- monoclinic BaCO3 in P21/m, at 4 GPa: HSE06+BSE E_B of the lowest-lying direct exciton 2.211 eV, index of refraction at 589 nm (excitons included) 1.828; vs lab value: BaCO3 (witherite, Pnma) at ambient pressure: refractive index = 1.6 (powder, pigment, direction-averaged)
- Ga2Ge2O7 in C2/m: r²SCAN with spin–orbit coupling spin splitting ΔE_VB 0.00 meV, linear spin-splitting coefficient for holes 0.00 eV Å, conduction-band spin splitting Δ_c 0.00 meV, SOC-induced spin-splitting parameter α (conduction band) 0.00 eV Å
- tetragonal In2Se5 in I4/m, No. 87: r²SCAN+rVV10 VB1–VB2 splitting 0.11 eV
- Au(111) on Li3PO4(110) (lithiophosphate structure): r²SCAN+rVV10 interfacial separation 2.50 angstrom
- tetragonal Ag2MgSnSe4 in I-4, No. 82, free carriers (electrons): r²SCAN with spin–orbit coupling (remark: The undoped crystal's own electrons and holes change the coefficient by 10 μV/K or more up to 10¹⁸ per cm³ at 900 K, and the second set's often at heavier doping and lower temperature too. Those values hang on the gap, and on giving electrons and holes the same relaxation time. r2SCAN usually makes a gap too narrow. HSE06 gives these bands a gap of 1.27 eV) 900 K Seebeck coefficient when doped to 1e+18 carriers per cubic centimeter -362 μV K⁻¹, 900 K Seebeck coefficient when doped to 1e+19 carriers per cubic centimeter -205 μV K⁻¹, 900 K Seebeck coefficient when doped to 1e+20 carriers per cubic centimeter -88 μV K⁻¹
- Ta2HfMoP4 in Pmm2: HSE06 (remark: doubtful: it includes the strain energy of another functional's geometry) formation energy -1.04 eV atom⁻¹
- SrMgPt in P4/nmm: r²SCAN volume-normalised absorption cross-section of a small spherical particle in water over 400–700 nm 27 μm²/μm³, volume-normalised absorption cross-section of a small spherical particle in water over 700–1350 nm 4.8 μm²/μm³
- monoclinic Ga2Si2O7 in C2/m, No. 12: r²SCAN average volume per atom 10.4 Å^3/atom